First-principles data

* Cu2AlBSe4 (I-4), temperature: 300: Boltzmann equation in PET-MAD, on a structure that the potential relaxed and DFT didn't share of the lattice thermal conductivity that is tunnelling between modes at 300 K by the Boltzmann equation in a learned potential 3 %, share of the heat-carrying phonons' scattering that is by four-phonon collisions at 300 K by the Boltzmann equation in a learned potential 10 %, free path beyond which half of the heat is carried at 300 K by the Boltzmann equation in a learned potential 115.0 nm